Calculations on SrIrNiP2 [I-4m2] with HSE06 hybrid DFT yield a lowest optical phonon at the zone centre (negative if imaginary) of 91.32 cm⁻¹.
Calculations on tetragonal ordered Pd3AuMg1.5Cd0.5 [I4mm] (on the lattice of Pd6Au2Zn3Cd) with DFT (PBEsol) yield a lowest optical phonon at the zone centre (negative if imaginary) of 83.43 cm⁻¹.
With r2SCAN meta-GGA, we obtain for GaInS2 [R-3m] a lowest optical phonon at the zone centre (negative if imaginary) of -73.81 cm⁻¹.
With r2SCAN meta-GGA, we obtain for SrCaPb2O6 [Pmc21] (on the lattice of SrCaTi2O6) a lowest optical phonon at the zone centre (negative if imaginary) of 58.39 cm⁻¹, a mean electronic relative permittivity of 4.623 and a long-wavelength refractive index (mean over directions) of 2.150.